Task: estimate the r2SCAN+rVV10 shifted to the HSE06 gap result for C8H7Br2NO (P21/c).
Answer: static refractive index n(0) 1.88, electronic part of the relative permittivity (εel) 3.55, index of refraction at 589 nm 1.97, optical anisotropy Δn in the long-wavelength limit 0.475, birefringence at a wavelength of 589 nm 0.537 and Abbe number (νd) 11

Task: estimate the r2SCAN+U result for Magnéli phase Ti9O17.
Answer: logarithmic volume derivative of the magnetic moment 0.39 and K 203 GPa

Task: estimate the a photovoltaic cell's simulation (drift-diffusion, with HSE06's gap and AMSET on r2SCAN's bands) result for MgGa2GeN4 (Pmn21) (light: 520, lifetime: 1, gap: HSE06, bands: semilocal).
Answer: monochromatic cell efficiency η at 520 nm 0.00 %

Q: What does r2SCAN+SOC give for NaSrP (P-62m)?
A: The ratio of electrical conductivity to relaxation time at 900 K without doping is 9.4e-05 ×10¹⁸ per Ω m s.

Q: What does r2SCAN+rVV10 give for WMoSe4 (P-6m2)?
A: The Bader partial charge averaged over W sites is 1.17 e, the Bader partial charge averaged over Mo sites is 1.06 e and the Bader partial charge averaged over Se sites is -0.56 e.

Task: estimate the HISS+SOC result for Zr3ScCd4 (I4mm).
Answer: average volume per atom 22.1 Å³/atom

Task: estimate the DFT (r2SCAN) result for Rb2MgFeH6 (P-3m1).
Answer: hole effective mass in the ab plane 22 m0

Q: What does DFT (r2SCAN) give for Pd3Au8 (C2/m)?
A: The Bader volume averaged over Pd sites is 15.3 Å^3 and the Bader volume averaged over Au sites is 17.3 Å^3.

Task: estimate the HSE06+SOC result for holes in chalcopyrite NaPN2 (I-42d).
Answer: max. power factor/τ (T = 300 K) 51 ×10¹⁰ W/(m K² s), max. power factor/τ (T = 600 K) 65 ×10¹⁰ W/(m K² s) and max. power factor/τ (T = 900 K) 61 ×10¹⁰ W/(m K² s)

Q: What does r2SCAN+SOC give for Pd4Cu (I4/mmm)?
A: The spin magnetisation is 0.15 T.

Task: estimate the DFT (r2SCAN) result for PbSnO3 (R-3) (+3% uniaxial strain along [1-100]).
Answer: lattice constant a 5.559 angstrom, length of lattice vector c 19.55 angstrom, ρ 7.265 g/cm³, average nearest-neighbor distance ⟨dNN⟩ 2.110 angstrom, minimum distance from Pb to its nearest neighbors 2.271 angstrom and longest center-to-vertex distance in the Pb coordination polyhedron 2.291 angstrom
Experimentally, unstrained PbSnO3 (phase not stated) has a density of 8.1 g/cm³.

Task: estimate the r2SCAN+rVV10 result for Sr2IrN (I-42d).
Answer: density of states at the Fermi level 0.51 per eV per atom

Q: What does DFT (r2SCAN) give for the (101) surface of TbCoSi3 (I4mm) (no spin)?
A: The γ_surf is 1.54 J/m2.

Task: estimate the r2SCAN shifted to the HSE06 gap result for Ba2CaB2S6 (C2/m).
Answer: refractive index (589 nm, 11° from c) 2.03, b-axis refractive index at 589 nm 2.30 and RI at 589 nm (vibration direction 18° from a) 2.35

Q: What does DFT (r2SCAN) give for MgBe2N2 (P-3m1) (at 600 K)?
A: The phonon thermal conductivity (κph) is 18 W/m-K, the lattice thermal conductivity κl in the absence of isotopic disorder is 18 W/m-K, the κ_lat (grain size 100 nm) is 15 W/m-K, the lattice thermal diffusivity is 3.8 mm²/s, the isochoric heat capacity Cv is 4.66 MJ/(m³ K) and the Cv-weighted anharmonic phonon linewidth as % of frequency is 1.8.

Q: What does r2SCAN+rVV10 give for AuSb3S (P21/m)?
A: The N(EF) including spin-orbit coupling is 0.17 per eV per atom.

Q: What does r2SCAN+SOC give for Mg3NiPd12 (P4/mmm)?
A: The orbital magnetic moment of nickel with spins along c is 0.083 μ_B and the mL(Ni) with spins along the a direction is 0.101 μ_B.

Task: estimate the DFT (r2SCAN) result for Fe6Co (R-3m).
Answer: modulus of rigidity (G) 66 GPa

Task: estimate the r2SCAN+rVV10 result for NaHf2Te4 (P2/m).
Answer: visible light transmittance of a 10 nm film 62 %, width of the energy range where the principal components of Re ε differ in sign 0.56 eV and avg. Im ε_inter for λ from 800 to 2500 nm 3.4

Q: What does DFT (r2SCAN) give for KNa2AuO2 (Pnnm)?
A: The CBM effective mass is 1.50 m0.

Q: What does r2SCAN+U give for SrMn2CrF8 (Cmmm) (remark: without LO-TO splitting)?
A: The highest Γ-point phonon frequency is 468 cm^-1.

Task: estimate the band alignment in G0W0 (on r2SCAN's bands) result for the (0 0 1) facet of GeSiS3 (P1).
Answer: G0W0 ionization potential of the most stable surface 5.92 eV and E_vac − E_CBM (G_0W_0) 2.96 eV

Q: What does r2SCAN+U+rVV10 give for CaMn3Cl8 (R-3m)?
A: The average vibrational frequency of the calcium atoms is 195 cm^-1, the average vibrational frequency of the manganese atoms is 145 cm^-1 and the average vibrational frequency of the chlorine atoms is 172 cm^-1.

Q: What does r2SCAN+rVV10 give for Bi3Se2S2Cl (C2/m)?
A: The electron effective mass along [010] is 0.13 m0, the electron effective mass along a direction 5° from [100] is 0.18 m0 and the electron effective mass me* at 5° from the (001) normal is 0.35 m0.